Simulation summary

With r2SCAN+rVV10, we obtain for the (0001) surface of GeI3 in R-3 a surface ionization potential of 6.68 eV.
With r2SCAN, we obtain for tetragonal spinel LiZnNbO4 in P4322 (remark: signs depend on the cell's orientation) an electro-optic tensor element r41 of 0.46 pm/V.
Calculations on K3AgMg2F9 in C2/m with r2SCAN yield a θCW of -11 K.
Calculations on La2PN in P2/c (at 600 kelvin) with r2SCAN yield a κL of 1.7 W m-1 K-1, an isotopically pure lattice thermal conductivity of 1.7 W m-1 K-1, a lattice thermal conductivity of a polycrystal with 100 nm grains of 1.3 W m-1 K-1, a lattice thermal diffusivity of 1.0 mm²/s, an isochoric heat capacity per unit volume of 1.65 MJ/(m³ K) and a heat-capacity-weighted anharmonic phonon linewidth as a percentage of frequency of 5.1.
With r2SCAN with HSE06 band edges, we obtain for In_i in In3GaP4 in P-43m (remark: further charges may be stable) a (+/0) thermodynamic transition level above the valence band edge of 1.56 eV and a (+/0) thermodynamic transition level below the conduction band edge of 0.01 eV.
With r2SCAN+rVV10, we obtain for a tetragonal TaMoN(001)/rhombohedral GeTe(11-20) stack a closest atomic contact across the interface of 2.68 Å and an interface dipole potential step ΔV of -1.44 eV.
Calculations on Li6Tl3In in P21/m with r2SCAN yield an indium electric field gradient (Vzz) of 3.99 ×10²¹ V/m², an asymmetry parameter η of the In EFG tensor of 0.39, an In quadrupolar coupling constant CQ (absolute value) of 74.5 MHz and a highest zero-field quadrupole resonance frequency of the In nuclei of 12.3 MHz.
With r2SCAN, we obtain for La2Ru4IrB4 in Fmmm a mean imaginary dielectric constant ε₂ due to interband transitions at wavelengths of 800 to 2500 nm of 33.
Calculations on monoclinic Bi3FeMo2O12 with r2SCAN+U yield a net magnetic moment μ of 0.00 μ_B/atom.
Calculations on layered perovskite Sr2VO4 (-1.5% biaxial strain parallel to (001)) with r2SCAN yield a net magnetic moment μ of 0.14 μ_B/atom.
With HSE06, we obtain for Sr2CuO3 in Immm (remark: without LO-TO splitting) a highest-frequency Γ mode without LO–TO splitting of 516 cm^-1.
Calculations on Fe_Ge in Cs2RbGe2Br7 in C2/m (chemical potentials set by the host's decomposition products) with r2SCAN+rVV10 with HSE06 band edges yield a formation energy (EF = Eg/2) of 0.14 eV.
With r2SCAN with HSE06 band edges, we obtain for Al on Si's site in alpha-quartz SiO2 in P3221 (in the growth that favours it most) (remark: further charges may be stable) an energy of formation for net charge 0 with the electron chemical potential at the VBM of 1.72 eV and an energy of formation for net charge -1 with the electron chemical potential at the VBM of 4.27 eV.
Calculations on BaRhIrSi2 in I-4m2 with r2SCAN yield a position of the reflectivity dip of 410 nm and a reflectivity at the bottom of the spectral dip of 37 %.
Calculations on C34H28CaN2O8P2 in C2 with r2SCAN+rVV10 shifted to the HSE06 gap yield an index of refraction for 589 nm light polarized perpendicular to the bc-plane of 1.60, a nb(589 nm) of 1.82 and a refractive index for 589 nm light polarised parallel to the c-axis of 1.91.
With r2SCAN+rVV10, we obtain for ZrTe2 in P63mc an elastic tensor component C11 of 71.7 GPa, an elastic tensor component C12 of 15.6 GPa, an elastic tensor component C13 of 10.0 GPa, an elastic tensor component C33 of 34.4 GPa and an elastic tensor component C44 of 7.7 GPa.
With HSE06, of the electrons alone, at long wavelengths, we obtain for LaCu3S3 in P-31m a birefringence of 0.146 and a n of 2.707.
Calculations on SmPt2Zn2 in P4/mmm with HSE06 yield a calculated Eg of 0.00 eV.
Calculations on CaNi2(P2O7)2 in P1 with r2SCAN+U yield a modulus of elasticity in shear of 38.1 GPa, a Young's modulus of 96.3 GPa, a Poisson ratio of 0.27, a ρ_calc of 3.38 g/cm^3, an incompressibility K of 64.6 GPa and a universal anisotropy index (5G_V/GR + KV/KR − 6) of 1.2.
Calculations on Ti10GeBi6 in P-31m with r2SCAN yield a Bi quadrupolar coupling constant CQ (absolute value) of 222 MHz and a highest zero-field quadrupole resonance frequency of the Bi nuclei of 34.0 MHz.
Calculations on Ba2CaAu in P4mm with r2SCAN yield a cohesive energy per atom of 2.78 eV per atom, a ρ_calc of 5.11 g/cm^3 and a formation energy with SOC of -0.390 eV per atom.
With LDA, we obtain for Zr6RuInSi in P-6 a heat of formation of -0.49 eV per atom.
Calculations on FeOF in Pmn21 with r2SCAN+U yield an average volume per atom of 11.1 A^3/atom.
With r2SCAN+rVV10, we obtain for Zr-Ti-La-O glass (cation ratio Zr:Ti:La = 50:30:20) (remark: a learned potential made the glass) a vibrational specific heat (harmonic, T = 100 K) of 0.188 J g⁻¹ K⁻¹, a vibrational specific heat (harmonic, T = 150 K) of 0.290 J g⁻¹ K⁻¹, a vibrational specific heat (harmonic, T = 200 K) of 0.368 J g⁻¹ K⁻¹, a vibrational specific heat (harmonic, T = 250 K) of 0.426 J g⁻¹ K⁻¹, a vibrational specific heat (harmonic, T = 300 K) of 0.467 J g⁻¹ K⁻¹ and a vibrational specific heat (harmonic, T = 400 K) of 0.520 J g⁻¹ K⁻¹.
With HSE06, we obtain for Mg2Sn3O8 in P63mc an a-axis lattice thermal conductivity at 300 K (BTE, HSE06) of 13.89 W m-1 K-1, a HSE06 phonon thermal conductivity in the b direction at 300 K from Boltzmann transport theory of 13.89 W m-1 K-1, a BTE-predicted c-direction phonon thermal conductivity κph at 300 K in HSE06 of 6.70 W m-1 K-1, a thermal-conductivity-weighted median phonon mean free path at 300 K from HSE06 BTE calculations of 97.6 nm, an average isotopically pure lattice thermal conductivity at 300 K (BTE, HSE06) of 11.74 W m-1 K-1 and a four-phonon scattering rate normalized to the total rate for heat-carrying phonons at 300 K (BTE at the HSE06 level) of 3.0 %.
Calculations on the (001) surface plane of Co2PdNi6 in C2/m (21.3 Å thick film) with PBEsol yield a net magnetic moment μ of 0.86 μ_B/atom.
Calculations on Al_Mg in Mg2HgSe3 in Cc (4a position (0, 0.08, 0), optimal growth conditions for forming this defect) with r2SCAN+rVV10 with HSE06 band edges yield an energy of formation for net charge +1 with the electron chemical potential at the VBM of -1.34 eV, an energy of formation for net charge 0 with the electron chemical potential at the VBM of 0.84 eV and an energy of formation for net charge -1 with the electron chemical potential at the VBM of 3.44 eV.
Calculations on BaMg2Ge2 in P4/nmm with r2SCAN yield a shortest Mg–Ge distance of 2.69 Å and a shortest Ba–Mg distance of 3.56 Å.
With r2SCAN and r2SCAN+rVV10, we obtain for C6H6CaCl2N2O in Pc a low-frequency dielectric constant of 4.2.
With r2SCAN+D3(BJ)-ATM, we obtain for the (11-20) surface plane of MgCdZn2Te4 in R3m (8.8 Å thick film) (remark: doubtful: it includes the strain energy of another functional's geometry) a surface energy γ of 0.38 J m⁻².
With r2SCAN+rVV10, we obtain for an InSe(0001) [P-6m2]/tetragonal HfO2(101) stack an interfacial work of separation of 0.291 J m⁻², a closest atomic contact across the interface of 3.11 Å and an interface dipole potential step ΔV of -0.162 eV.
With r2SCAN, we obtain for HfZr2NiRu2Al3 in Amm2 a real dielectric function ε1(633 nm) of 1.4 and an imaginary part of the relative permittivity at 633 nm of 24.